DFT results

compound, space group, case, functional, remark, result
RbPuMo2O8, P-3m1, -, r2SCAN+U, -, E_above_hull 42 meV per atom; density 4.38 g/cm^3
ordered Ga0.75Al1.25O3, Cm, (010) surface, DFT (r2SCAN), -, surface energy γ 2.1 J m⁻²
BaMgO7Si2Sr, P2_1, electron carriers, HSE06 with spin–orbit coupling, -, absolute Seebeck coefficient S(T = 300 K) at doping level N = 1e+18 cm⁻³ -392 μV K⁻¹; absolute Seebeck coefficient S(T = 300 K) at doping level N = 1e+19 cm⁻³ -203 μV K⁻¹; absolute Seebeck coefficient S(T = 300 K) at doping level N = 1e+20 cm⁻³ -63 μV K⁻¹
RuScY2, Pnma, -, DFT (r2SCAN), -, shortest Sc–Ru distance 2.54 Å; shortest Y–Ru distance 2.88 Å
Mg2ZnAl2, P4/mbm, -, DFT (r2SCAN), -, reflectivity at 450 nm 78 %; reflectivity at 550 nm 78 %; reflectivity at 633 nm 77 %; reflectivity at 650 nm 76 %
B2O4V, C2/c, "(100) surface, terminated by B over O", r2SCAN+U, -, occupied surface-state level above the bulk VBM 0.31 eV; scalar surface stress ½ Tr f (positive if tensile) 0.7 N/m
FeO6ScSr3, R-3c, T = 600 K, r2SCAN+U, -, 50% thermal conductivity accumulation frequency 83 cm-1; 90% thermal conductivity accumulation frequency 333 cm-1
Bi4MgTe7, P-3m1, -, r2SCAN+rVV10, -, "lattice contribution to the thermal conductivity at 300 K, maximized over direction (Boltzmann equation, r2SCAN functional) 1.81 W m⁻¹ K⁻¹"
ordered ScAs0.5Sb0.5, P4/mmm, "Se dopant on an As site (SeAs), 1 of 8 replaced", DFT (r2SCAN), -, a 4.025 Å; lattice parameter c 5.700 Å; mean dopant-site bond length (CN = 6) 2.919 Å; relative variation of the volume per atom 0.071 %
Cu3LaZn2, P6/mmm, -, DFT (r2SCAN), -, formation energy -0.2 eV atom⁻¹
amorphous TeO2, -, "interstitial H, mean over sites", hybrid DFT (HSE06), this method missed its lab check; a learned potential made the glass, "vertical trap level above the valence band edge for q = 0 → +1 1.01 eV; vertical defect level below Ec, charge state 0 to +1 2.92 eV; vertical trap level above the valence band edge for q = 0 → -1 3.38 eV; vertical defect level below Ec, charge state 0 to -1 0.53 eV"
Ga2IrSn, Cmcm, -, DFT (r2SCAN), -, stiffness matrix element C11 155 GPa; stiffness matrix element C12 111 GPa; stiffness matrix element C13 96.5 GPa; stiffness matrix element C22 288 GPa; stiffness matrix element C23 73.1 GPa; stiffness matrix element C33 164 GPa
Si2TiS3Se3, P3m1, -, r2SCAN+D3(BJ), -, lowest ω_opt(Γ) (< 0 if imaginary) 25.99 cm-1
MnNbNi4, C2/m, -, DFT (r2SCAN), -, bulk elastic modulus 192 GPa
ordered AlP0.5As0.5, I-42d, "(110) surface, 7.9-Å-thick slab", r2SCAN+D3(BJ)-ATM, doubtful: it includes the strain energy of another functional's geometry, surface energy γ 1.0 J m⁻²
LuSc3N2O3, Cm, -, r2SCAN+D3(BJ)-ATM, doubtful: it includes the strain energy of another functional's geometry, mixing energy relative to Lu4N2O3 and Sc4N2O3 in the C2/m structure 10.27 meV per atom